Calculated properties

Mn$_2$GaC (space group R3m) was studied in DFT-r2SCAN, where its worst-axis ρ$_{0λ}$ equals 21.8 ×10⁻¹⁶ Ω m².
cubic Pd$_3$Sn(100)/tetragonal SnF$_4$(001) was studied in r²SCAN+rVV10 with HSE06 band edges (remark: this method failed a lab check: a barrier's change between two metals on one substrate), where its electron Schottky barrier equals 0.00 eV and its hole Schottky barrier equals 5.54 eV.
Within DFT-r2SCAN, Ta$_2$PtC (space group R-3m) is found to have a real part ε$_1$ of the complex permittivity for 633 nm light of 0.60 and an imaginary relative permittivity (2nk) at 633 nm of 21.
testibiopalladite (PdSbTe) was studied in PBEsol+SOC, where its TCR at 300 K equals 0.35 % per K, its resistivity ρ at T = 77 K equals 6.0 micro-ohm cm, its electrical resistivity ρ at 300 K of a 8 nm wire oriented along the most favourable of the three axes equals 63 micro-ohm cm, its electronic mean free path λ at T = 300 K weighted by contribution to the current equals 7.3 nm, its Drude momentum relaxation time at 300 K equals 11 fs and its κ$_{el}$ at 300 K from the Wiedemann–Franz relation equals 24 W/(m K).